{"formula": "CaCu3Si4O12", "sg": "Im-3, no. 204", "xc": "GAM", "net spin moment [Bohr magnetons per atom]": 0.15}
{"formula": "face-centered cubic platinum", "xc": "r2SCAN", "net spin moment [Bohr magnetons per atom]": 0.00}
{"formula": "AgNi2AlO4", "sg": "I-42m, no. 121", "case": "(110) biaxial strain, ε = -1.2%", "xc": "r2SCAN", "net spin moment [Bohr magnetons per atom]": 0.50}
{"formula": "Pb2Cu(BO3)2", "sg": "P21/c, no. 14", "xc": "r2SCAN", "net spin moment [Bohr magnetons per atom]": 0.09}
{"formula": "Cr2O(PO4)", "sg": "Pnma, no. 62", "xc": "r²SCAN+U", "net spin moment [Bohr magnetons per atom]": 0.00}
{"formula": "LiCoBr4", "sg": "I-4, no. 82", "xc": "AM05", "net spin moment [Bohr magnetons per atom]": 0.00}
{"formula": "Ag2ScInTe4", "sg": "I-4", "xc": "r²SCANh", "net spin moment [Bohr magnetons per atom]": 0.00}
{"formula": "HfV2O", "sg": "Cmmm", "xc": "HSE06", "remark": "doubtful: it relaxed to a cell whose proportions differ from the given one's by over 8%", "net spin moment [Bohr magnetons per atom]": 0.24}